First-principles data

- SrRuFeO6 (P-31c), -4.5% biaxial strain in the (0001) plane, other dimensions held: CHGNet 0.3.0 (machine-learned potential) energy relative to the unstrained cell 31.82 meV/atom, mean in-plane stress, positive in tension -10.27 GPa
- cubic Fe5Al3 (Im-3m, cubic), ε_biax = +1% in the (001) plane: LDA energy relative to the unstrained cell 2.280 meV/atom, mean in-plane stress, positive in tension 3.300 GPa
- Ni2Co3Pd (P-6m2), -0.5% biaxial strain in the (11-20) plane: PET-OMat-S (machine-learned potential) energy relative to the unstrained cell 0.588 meV/atom, mean in-plane stress, positive in tension -1.607 GPa
- MgO (Fm-3m), +3.6% biaxial strain in the (110) plane: LDA energy relative to the unstrained cell 27.31 meV/atom, mean in-plane stress, positive in tension 13.12 GPa
- hexagonal Mg2NiAl (P6_3/mmc, hexagonal), +1.5% uniaxial deformation along [1-100]: EAM (force field) energy relative to the unstrained cell 0.375 meV/atom, uniaxial stress, positive in tension 0.416 GPa
- SrCaYAgSe4 (P2/m), -0.8% biaxial strain in the (001) plane: MACE-MPA-0 (machine-learned potential) energy relative to the unstrained cell 0.914 meV/atom, mean in-plane stress, positive in tension -0.686 GPa
- chalcopyrite AgInSe2 (I-42d), -0.5% biaxial strain in the (110) plane: r²SCAN energy relative to the unstrained cell 0.333 meV/atom, mean in-plane stress, positive in tension -0.354 GPa
- tetragonal InGa2 (I4/mmm, tetragonal), uniaxial strain ∥ [100]: +3%, transverse dimensions constant: HSE06 (remark: doubtful: differences from other cells or methods may come from unequal k-meshes, smearings or other settings) energy relative to the unstrained cell 3.095 meV/atom, uniaxial stress, positive in tension 0.903 GPa
- trigonal In3Ga2BSb6 (P3m1, trigonal), ε_biax = +2% in the (11-20) plane: r²SCAN energy relative to the unstrained cell 7.193 meV/atom, mean in-plane stress, positive in tension 1.914 GPa
- InAl3N4 (P3m1), +3% uniaxial strain along [0001]: PET-MAD-S 1.6 (machine-learned potential) energy relative to the unstrained cell 10.34 meV/atom, uniaxial stress, positive in tension 9.586 GPa
- In5C3N (P63mc), +0.75% biaxial strain in the (10-10) plane: r²SCAN energy relative to the unstrained cell 0.913 meV/atom, mean in-plane stress, positive in tension 1.324 GPa
- ZrSn2S4Se2 (C2/m), +3% biaxial strain in the (001) plane, other dimensions held: rev-vdW-DF2 energy relative to the unstrained cell 16.79 meV/atom, mean in-plane stress, positive in tension 3.573 GPa
- cubic Laves phase TiCo2, ε_biax = +1% in the (110) plane: MEAM (force field) energy relative to the unstrained cell 2.471 meV/atom, mean in-plane stress, positive in tension 3.221 GPa
- hexagonal ScPdSn (P-62m, hexagonal), -1% uniaxial deformation along [0001]: PET-OMat-S (machine-learned potential) energy relative to the unstrained cell 0.502 meV/atom, uniaxial stress, positive in tension -0.847 GPa
- 1T-HfSe2 (P-3m1), +4.5% uniaxial strain along [1-100], other dimensions held: r²SCAN+D3(BJ) (remark: doubtful: two programs disagree under rev-vdW-DF2) energy relative to the unstrained cell 18.64 meV/atom
- Ba3SrMg4 (P4/mmm), -1.5% uniaxial strain along [001]: SevenNet-l3i5 (machine-learned potential) energy relative to the unstrained cell 0.342 meV/atom, uniaxial stress, positive in tension -0.183 GPa
- monoclinic PbZrO3 (lead(II) zirconate) (P2_1/m, monoclinic), uniaxial strain ∥ [010]: +2.4%, transverse dimensions constant: r²SCAN energy relative to the unstrained cell 4.067 meV/atom, uniaxial stress, positive in tension 4.139 GPa
- hexagonal MnAl5 (P-62m, hexagonal), ε_biax = +0.5% in the (0001) plane: vdW-DF3-opt1 energy relative to the unstrained cell 0.605 meV/atom, mean in-plane stress, positive in tension 1.320 GPa
- ilmenite-type CuVO3 (R-3, rhombohedral), +4.5% uniaxial deformation along [0001]: MACE-MPA-0 (machine-learned potential) energy relative to the unstrained cell 10.39 meV/atom, uniaxial stress, positive in tension 6.587 GPa
- orthorhombic HfSnS2Te2 (Imma, orthorhombic), ε_biax = +2.4% in the (001) plane, all other strains zero: PET-MAD-S 1.6 (machine-learned potential) energy relative to the unstrained cell 8.045 meV/atom, mean in-plane stress, positive in tension 1.842 GPa
- cubic mercury(II) telluride (F-43m, cubic), uniaxial strain ∥ [111]: +3%, transverse dimensions constant: PET-OMat-S (machine-learned potential) energy relative to the unstrained cell 6.821 meV/atom, uniaxial stress, positive in tension 1.843 GPa
- monoclinic MgSiO3 (magnesium metasilicate) (C2/m, monoclinic), ε_biax = +0.8% in the (001) plane: PBEsol energy relative to the unstrained cell 1.005 meV/atom, mean in-plane stress, positive in tension 2.356 GPa
- In2TeS (Pmn21), +2% uniaxial strain along [001], other dimensions held: LDA (remark: doubtful: it relaxed to a cell whose proportions differ from the given one's by over 8%) energy relative to the unstrained cell 3.904 meV/atom, uniaxial stress, positive in tension 2.243 GPa
- Pd6AuCu2Sn3 (Pmmm), -0.75% biaxial strain in the (010) plane: SevenNet-0 (machine-learned potential) energy relative to the unstrained cell 0.743 meV/atom, mean in-plane stress, positive in tension -0.990 GPa